DFT (LDA) gives SnPbSi₂Se₆ (space group P312, trigonal) (remark: without LO-TO splitting) a top optical phonon of 516 cm-1.
DFT-r2SCAN predicts that SrBr₂·H₂O (space group Pnma, orthorhombic) has an electron density of states mass of 0.33 m_e, an effective density of conduction states at 300 K of 4.7e+18 per cm³, a distance to the next conduction band of 0.33 eV, a hole mass of 1.9 m_e, a hole density of states mass of 2.3 m_e and an effective density of valence states at 300 K of 8.5e+19 per cm³.
DFT-r2SCAN predicts that the lanthanum iron nitride LaFeN₃ (space group P1̄, triclinic) has an energy of formation of -0.67 eV/atom.
r2SCAN+U predicts that the cesium iron oxide Cs₄Fe₂O₅ (space group C2/c, monoclinic) has an elastic constant (C46) of 6.7 GPa.
DFT-HSE06 gives SrAg₂GaSn intermetallic (space group I4mm, tetragonal) a lowest optical phonon at the zone centre (negative if imaginary) of 27.63 cm⁻¹.
PBEsol+U predicts that GdIr3Pt2 (space group P6/mmm) has a net moment of 1.16 μB/atom.
r2SCAN+U gives the rubidium scandium neptunium oxide Rb₂ScNp₃O₁₂ (space group C2/m, monoclinic) a field gradient Vzz (Rb) of 0.40 ×10²¹ V/m², a field gradient's asymmetry (Rb) of 0.09, a quadrupole coupling size (Rb) of 1.29 MHz, a highest NQR line (Rb) of 0.643 MHz, a field gradient Vzz (Sc) of 0.94 ×10²¹ V/m² and a field gradient's asymmetry (Sc) of 0.61.
optB86b-vdW gives the tungsten nitride WN (space group P6₃mc, hexagonal) a density of states within about 0.4 eV of the Fermi level of 0.401 states/eV per atom.
DFT-r2SCAN predicts that Mn₂NF (space group P3̄m1, trigonal) has a density of 4.47 g/cm³, an energy above competing phases of 251 meV/atom, a cohesive energy of 4.23 eV/atom and a states at Fermi level of 0.35 per eV per atom.
DFT-r2SCAN predicts that Co5Ga3 (space group Cmmm) has a bulk modulus of 192 GPa.
DFT-HSE06 predicts that Li₂Si₂O₅ (space group Ccc2, orthorhombic) has a calculated band gap of 7.13 eV.
DFT-r2SCAN gives Ta2Ir3B5 (space group Cmcm) a net moment of 0.00 μB/atom.
DFT-PBEsol gives HgGa4Bi4Se (space group R3m) a bulk modulus of 42 GPa.
DFT-r2SCAN gives the (100) surface of Y2Cr2C3 (space group C2/m) (ending in C over Y) a work function of 4.30 eV.
r2SCAN+rVV10 predicts that C₁₂H₂₄MnN₆O₈ (space group P1̄, triclinic) has an effective density of valence states at 300 K of 2.3e+20 per cm³, a distance to the next valence band of its spin of 0.26 eV and a distance to the valence top of the other spin of 1.43 eV.
DFT-r2SCAN predicts that the lithium copper silicide LiCu₂Si (space group Fm3̄m, cubic) has a plasma frequency of 7.78 eV, a rms Fermi velocity of 11.1 ×10⁵ m/s and a resistivity times mean free path of 9.11 ×10⁻¹⁶ Ω m².